compound  symmetry  method  300 K effective density of valence-band states N<sub>V</sub> [cm^-3]  spacing between the uppermost valence band and the next one of like spin [eV]  absolute VBM↑–VBM↓ separation [eV]
Na<sub>2</sub>AgNiF<sub>6</sub>  P2<sub>1</sub>/c  r2SCAN+U  4.6e+19  0.40  0.53